Simulation summary

- YMgAu4Ga2 (R-3m, no. 166): r2SCAN meta-GGA ħω_p (intraband, unscreened) 6.00 eV, unscreened plasma energy (minimum over polarisation directions) 4.88 eV, lowest plasmon excitation energy 12.51 eV, −ε′/ε″ (633 nm) 1.3, absorptance averaged over the solar spectrum in the opaque limit 26 %, daylight transmission at 10 nm thickness 33 %
- TaAu4Zn5 (P4/mmm, no. 123): r2SCAN meta-GGA ħω_p (intraband, unscreened) 6.46 eV, unscreened plasma energy (minimum over polarisation directions) 5.78 eV, lowest plasmon excitation energy 12.32 eV, −ε′/ε″ (633 nm) 0.45, absorptance averaged over the solar spectrum in the opaque limit 28 %, daylight transmission at 10 nm thickness 22 %
- Sc3Rh4In (R-3m, no. 166): r2SCAN meta-GGA ħω_p (intraband, unscreened) 2.36 eV, lowest plasmon excitation energy 12.06 eV, −ε′/ε″ (633 nm) 0.27, absorptance averaged over the solar spectrum in the opaque limit 43 %, daylight transmission at 10 nm thickness 40 %, hyperbolic bandwidth 0.00 eV
- YSc2Cu3 (P4/mmm, no. 123): r2SCAN meta-GGA ħω_p (intraband, unscreened) 4.93 eV, unscreened plasma energy (minimum over polarisation directions) 4.05 eV, lowest plasmon excitation energy 12.52 eV, −ε′/ε″ (633 nm) 0.33, absorptance averaged over the solar spectrum in the opaque limit 39 %, daylight transmission at 10 nm thickness 48 %
- Ba3Ni7Al2 (R-3m, no. 166): r2SCAN meta-GGA ħω_p (intraband, unscreened) 2.78 eV, lowest plasmon excitation energy 10.15 eV, −ε′/ε″ (633 nm) 0.39, absorptance averaged over the solar spectrum in the opaque limit 40 %, daylight transmission at 10 nm thickness 34 %, hyperbolic bandwidth 0.00 eV
- Rh2AgGa2 (P4/mbm, no. 127): r2SCAN meta-GGA ħω_p (intraband, unscreened) 4.64 eV, unscreened plasma energy (minimum over polarisation directions) 4.49 eV, lowest plasmon excitation energy 13.75 eV, −ε′/ε″ (633 nm) 0.66, absorptance averaged over the solar spectrum in the opaque limit 40 %, daylight transmission at 10 nm thickness 40 %
- Ta6NbMo5 (Cmmm): r2SCAN meta-GGA ħω_p (intraband, unscreened) 6.82 eV, unscreened plasma energy (minimum over polarisation directions) 6.19 eV, lowest plasmon excitation energy 14.74 eV, −ε′/ε″ (633 nm) 0.18, absorptance averaged over the solar spectrum in the opaque limit 33 %, daylight transmission at 10 nm thickness 26 %
- TiW3P4 (Pm, no. 6): r2SCAN meta-GGA ħω_p (intraband, unscreened) 3.06 eV, unscreened plasma energy (minimum over polarisation directions) 2.58 eV, lowest plasmon excitation energy 22.28 eV, absorptance averaged over the solar spectrum in the opaque limit 46 %, daylight transmission at 10 nm thickness 24 %, hyperbolic bandwidth 0.00 eV
- HoPtGe2 (Immm, no. 71): r2SCAN meta-GGA ħω_p (intraband, unscreened) 3.49 eV, unscreened plasma energy (minimum over polarisation directions) 2.46 eV, lowest plasmon excitation energy 16.80 eV, absorptance averaged over the solar spectrum in the opaque limit 49 %, daylight transmission at 10 nm thickness 24 %, hyperbolic bandwidth 0.00 eV
- Sc2Ni6Si (C2/m): r2SCAN meta-GGA ħω_p (intraband, unscreened) 3.26 eV, unscreened plasma energy (minimum over polarisation directions) 2.58 eV, lowest plasmon excitation energy 13.70 eV, −ε′/ε″ (633 nm) 0.26, absorptance averaged over the solar spectrum in the opaque limit 37 %, daylight transmission at 10 nm thickness 23 %
- LaSbS (P4/nmm, no. 129): r2SCAN+rVV10 ħω_p (intraband, unscreened) 4.79 eV, unscreened plasma energy (minimum over polarisation directions) 0.33 eV, absorptance averaged over the solar spectrum in the opaque limit 50 %, absorptive part ε2 of the interband dielectric function averaged from 800 to 2500 nm 6.1
- TiMnFe2 (P4/mmm): r2SCAN meta-GGA ħω_p (intraband, unscreened) 4.05 eV, unscreened plasma energy (minimum over polarisation directions) 3.81 eV, lowest plasmon excitation energy 15.08 eV, absorptance averaged over the solar spectrum in the opaque limit 42 %, daylight transmission at 10 nm thickness 19 %, hyperbolic bandwidth 0.00 eV
- LaIrPdSi2 (I-4m2, no. 119): r2SCAN meta-GGA ħω_p (intraband, unscreened) 3.79 eV, lowest plasmon excitation energy 16.03 eV, absorptance averaged over the solar spectrum in the opaque limit 44 %, daylight transmission at 10 nm thickness 33 %, hyperbolic bandwidth 0.00 eV, absorptive part ε2 of the interband dielectric function averaged from 800 to 2500 nm 34
- Y7Pt2S2 (Imm2, no. 44): r2SCAN meta-GGA ħω_p (intraband, unscreened) 2.02 eV, unscreened plasma energy (minimum over polarisation directions) 1.02 eV, lowest plasmon excitation energy 14.06 eV, absorptance averaged over the solar spectrum in the opaque limit 52 %, daylight transmission at 10 nm thickness 39 %, hyperbolic bandwidth 0.00 eV
- CaRhAl4 (Pmma): r2SCAN meta-GGA ħω_p (intraband, unscreened) 4.05 eV, unscreened plasma energy (minimum over polarisation directions) 3.39 eV, lowest plasmon excitation energy 14.91 eV, absorptance averaged over the solar spectrum in the opaque limit 45 %, daylight transmission at 10 nm thickness 16 %, hyperbolic bandwidth 0.00 eV
- Sc2MnCuC (P4/mmm, no. 123): r2SCAN meta-GGA ħω_p (intraband, unscreened) 2.83 eV, lowest plasmon excitation energy 14.26 eV, absorptance averaged over the solar spectrum in the opaque limit 51 %, daylight transmission at 10 nm thickness 36 %, hyperbolic bandwidth 0.00 eV, absorptive part ε2 of the interband dielectric function averaged from 800 to 2500 nm 24